Formula, Space group, System, Theory, Remark, Result
ordered In0.5Al0.5P, #115, -, PET-OMAD-S (machine-learned potential), -, volume 23 Å³/atom
HgP2, #194, -, r2SCAN+D3(BJ), -, bulk modulus 33 GPa
Mg2Pt5In, Pbam, -, r2SCAN, -, formation energy -0.7 eV/atom
kesterite Cu2ZnSiS4, #82, -, r2SCAN, -, lowest optical phonon at the zone centre (negative if imaginary) 80.16 cm⁻¹; mean lattice thermal conductivity at 300 K 6.547 W/(m K); lattice thermal conductivity across the c axis at 300 K 6.406 W/(m K); lattice thermal conductivity along the c axis at 300 K 6.830 W/(m K); mean lattice thermal conductivity at 300 K with a single isotope of each element 6.597 W/(m K)
Sn7Ge6PbSi2, Pm, -, HSE06, -, density of states within about 0.4 eV of the Fermi level 0.048 states/eV per atom; energy of mixing from Sn7Ge6Si3 and Sn7Ge6Pb3 in the Pm structure 16.09 meV/atom
CsPu(AsO4)2, #147, -, r2SCAN+U, -, site moments (Pu) 2.82 μB
Sc6PAs5, C2/m, "(010) surface, 17.1 Å film", r2SCAN, -, surface energy 1.5 J/m2
Ba3Ca3Cr2N8, P212121, -, r2SCAN, -, gap slope with pressure 17.1 meV/GPa; calculated gap slope with log volume -1.24 eV; calculated least direct gap slope with log volume -1.25 eV; hydrostatic bulk modulus 73.0 GPa
2H-WS2, -, Si_i, DD-RSH-CAM, -, transition level above valence band (+2/+1) 0.90 eV; transition level below conduction band (+2/+1) 0.71 eV
Mg3Sb2(0001) (P-3m1) on an AlAs(110) (F-43m) substrate, -, -, r2SCAN+rVV10, -, work of separation 0.91 J/m²; shortest distance across 2.54 Å; interface dipole -1.13 eV
KCdP3O9, #188, -, r2SCAN, -, calculated least direct gap 5.16 eV
GaAl2, #62, -, r2SCAN, -, absorption of a small sphere in water (400 to 700 nm) 2.1 μm²/μm³; absorption of a small sphere in water (700 to 1350 nm) 0.77 μm²/μm³
SmOBr, #129, at 300 kelvin, r2SCAN+rVV10, -, median speed (heat carriers along the worst direction) 1.0 km/s; median lifetime (heat carriers along the worst direction) 7.0 ps
Fe3Ir, #123, -, r2SCAN, -, volume 13 Å³/atom
Mg2ScWO6, #1, -, r2SCAN+U, -, net magnetic moment 0.0 μB/atom
AlGaSb2(001) contacted by α-FeSi2, -, -, r2SCAN with HSE06 band edges, this method failed a lab check: a barrier's change between two contacts on one III–V crystal; this method failed a lab check: a barrier's change between two nitrides or other such compounds on Si or Ge, electron barrier 0.45 eV; hole barrier 0.40 eV
UFe5Sn, Pnma, -, r2SCAN, -, states at the Fermi level per eV per atom of its element (U 6d) 0.40; states at the Fermi level per eV per atom of its element (U 5f) 1.31; states at the Fermi level per eV per atom of its element (Fe 3d) 0.41; states at the Fermi level per eV per atom of its element (Sn 5s) 0.020; states at the Fermi level per eV per atom of its element (Sn 5p) 0.35
SrBi6O4(PO4)4, P-1, at 300 K, r2SCAN, -, lattice thermal conductivity 1.1 W/(m K); isotopically pure lattice thermal conductivity 1.1 W/(m K); lattice thermal conductivity in 100 nm grains 0.98 W/(m K); lattice thermal diffusivity 0.50 mm²/s; isochoric heat capacity 2.19 MJ/(m³ K); heat capacity weighted anharmonic linewidth percent of frequency 4.1
Ag2Cu, #129, -, AM05, -, density of states within about 0.2 eV of the Fermi level 0.280 states/eV per atom
Au4SiP8, #88, -, r2SCAN, -, electron density of states mass 0.52 m_e; effective density of conduction states at 300 K 9.5e+18 per cm³; distance to the next conduction band 0.33 eV; hole mass 0.81 m_e; hole density of states mass 3.3 m_e; effective density of valence states at 300 K 1.5e+20 per cm³
CrRhZnGa, #216, -, r2SCAN, -, permittivity at 633 nm (ε1) 4.4; permittivity at 633 nm (ε2) 15
ReO3-type CaZrF6, -, -, HSE06, -, calculated band gap 9.3 eV
Ta2W3Mn, #166, -, r2SCAN, -, formation energy 0.0 eV/atom
BaZnMnF6, P312, -, r2SCAN+U, -, bulk over shear modulus 3.17; longitudinal sound speed 4.57 km/s; transverse sound speed 2.16 km/s; mean sound speed 2.43 km/s; Debye temperature 286 K; minimum lattice thermal conductivity 0.78 W/(m K)
InS(100) (Pnnm) covered by ScS(100) (Fm-3m), -, -, r2SCAN+rVV10 with HSE06 band edges, this method failed a lab check: a barrier's change between two metals on one substrate, electron barrier 0.10 eV; hole barrier 1.79 eV
Y2PdAu (001) surface, #11, terminated by Y over Pd, r2SCAN, -, work function 2.6 eV
rutile SnO2, P42/mnm, Ga on Sn's site, HSE06, -, transition level above valence band (+1/0) 0.36 eV; transition level below conduction band (+1/0) 2.48 eV; transition level above valence band (0/-1) 0.68 eV; transition level below conduction band (0/-1) 2.16 eV
C4N4S4Cl2, #61, -, r2SCAN+rVV10, -, nearest neighbours (C–N) 1.29 Å; nearest neighbours (N–S) 1.63 Å; nearest neighbours (C–Cl) 1.71 Å; nearest neighbours (C–S) 1.75 Å
LiSi2P3, Imm2, -, HISS, -, lowest optical phonon at the zone centre (negative if imaginary) 114.6 cm⁻¹
CsB3S5, #1, -, HSE06, -, calculated band gap 3.5 eV
VPd2Au, Pmmm, -, r2SCAN, -, volume 15 Å³/atom
VPd3, #221, "ε = +2.25% along [111], all other strain components zero", PET-OMat-S (machine-learned potential), not the ground state; without LO-TO splitting, highest zone-center phonon frequency 207 cm-1